Computed values

When boron phosphide (BP) (space group P4₂/mnm) is calculated with HSE06, the unit cell volume (Z = 4) is 97.47 Å³ and the volume per atom is 12.18 Å³.

When BaCd₄La (space group F4̄3m) is calculated with BEEF-vdW, the cell volume V is 707.5 Å³, the number of formula units Z is 4 and the volume per atom is 29.48 Å³.

When Mg₅S₆Zn (space group R3) is calculated with r2SCAN+D4, the volume of the unit cell (hexagonal axes, 36 atoms) is 789.5 Å³.

We ran GFN1-xTB (tight binding) on aluminum phosphide (AlP) (space group Pa3̄) and found that its cell volume V (16 atoms) is 318.5 Å³.